Calculated properties

When In (space group I4/mmm) is calculated with vdW-DF3-opt2, the volume of the conventional unit cell is 53.35 Å³ and the number of atoms in the cell is 2.